Calculated properties

compound, symmetry, method, result
CrRh₂, Cm, HSE06, volume of the conventional unit cell 152.5 Å³; number of formula units Z 4; volume per atom 12.71 Å³
V2ReC, P63/mmc, r2SCAN, unit cell volume 92.72 Å³; number of formula units Z 2